DFT results

tetragonal CoMn4Ta5 in P4/mmm by PBEsol+DMFT => linear specific heat coefficient γ 35.40 mJ/(mol K²)
A15 PdV3 by PBEsol+DMFT => linear specific heat coefficient γ 26.996 mJ/(mol K²)
orthorhombic Co3Mn2Pd in Amm2 by PBEsol+DMFT => linear specific heat coefficient γ 53.082 mJ/(mol K²)
monoclinic ReSe8Ti4 in C2/m by PBEsol+DMFT => linear specific heat coefficient γ 18.30 mJ/(mol K²)
ScCo2Sn in P4/mmm by PBEsol+DMFT (remark: doubtful: the result may owe much to the strain of another method's geometry) => linear specific heat coefficient γ 23.068 mJ/(mol K²)
Y2Co2CIn2 in C2/m, at 10 GPa by PBEsol+DMFT => linear specific heat coefficient γ 11.984 mJ/(mol K²)
monoclinic AgPtTi in P2/m by PBEsol+DMFT => linear specific heat coefficient γ 15.084 mJ/(mol K²)
triclinic RuTa2W2 in P-1 by PBEsol+DMFT => linear specific heat coefficient γ 9.735 mJ/(mol K²)